DFT results

CoMnY (Pmma, no. 51) by PET-OMat-S (machine-learned potential) -> volume 17.5 Å³ per atom
CrF6Sc (Fm-3m, no. 225) by r2SCAN+U -> electrons per atom (filled shells, Sc 3d) 1.0, band centre from the valence band top (filled shells, Sc 3d) -4.30 eV, electrons per atom (filled shells, Cr 3d) 3.8, band centre from the valence band top (filled shells, Cr 3d) -2.08 eV, electrons per atom (filled shells, F 2p) 5.6, band centre from the valence band top (filled shells, F 2p) -3.60 eV